Simulation summary

* SrNaP in P-62m: r2SCAN+rVV10 density 3.13 g cm⁻³, energy above the lowest-energy combination of other phases -85 meV per atom, cohesive energy (E_coh) 3.21 eV per atom
* I-Cu2WS4 in I-42m: r2SCAN density 4.68 g cm⁻³, energy above the lowest-energy combination of other phases 2 meV per atom, cohesive energy (E_coh) 4.49 eV per atom
* NbInSr2O6 in P21/c: r2SCAN density 5.92 g cm⁻³, energy above the lowest-energy combination of other phases -33 meV per atom, cohesive energy (E_coh) 5.85 eV per atom
* H2As4O2S3 in P1: r2SCAN+D4 density 3.38 g cm⁻³, energy above the lowest-energy combination of other phases 82 meV per atom
* PbGe4SiTe6 in P3m1: r2SCAN+rVV10 density 6.41 g cm⁻³, energy above the lowest-energy combination of other phases 88 meV per atom, cohesive energy (E_coh) 3.32 eV per atom
* V2SrO6 in C2/m: r2SCAN density 3.43 g cm⁻³, energy above the lowest-energy combination of other phases 18 meV per atom, cohesive energy (E_coh) 5.93 eV per atom
* MgFeF4 in Cmmm: r2SCAN+U density 3.73 g cm⁻³, energy above the lowest-energy combination of other phases 13 meV per atom
* Bi3ThLa2 in I4/mmm: r2SCAN+rVV10 density 8.92 g cm⁻³, cohesive energy (E_coh) 4.89 eV per atom, DOS(E_F) 0.39 per eV per atom
* RhCa2Sr in Pnma: r2SCAN density 3.56 g cm⁻³, energy above the lowest-energy combination of other phases 35 meV per atom, cohesive energy (E_coh) 3.10 eV per atom, DOS(E_F) 0.57 per eV per atom
* Ti2Li2O5 in Ccc2: r2SCAN density 2.54 g cm⁻³, energy above the lowest-energy combination of other phases 84 meV per atom, cohesive energy (E_coh) 5.91 eV per atom; vs lab value: Ti2Li2O5 (cubic): density 3.5 g/cm³
* Rh2MnV in Fm-3m: PBE density 9.29 g cm⁻³, energy above the lowest-energy combination of other phases 106 meV per atom, cohesive energy (E_coh) 5.41 eV per atom, DOS(E_F) 1.09 per eV per atom
* Li2FeS2 in P3m1: PBE density 2.80 g cm⁻³, energy above the lowest-energy combination of other phases 148 meV per atom, cohesive energy (E_coh) 3.72 eV per atom, DOS(E_F) 0.51 per eV per atom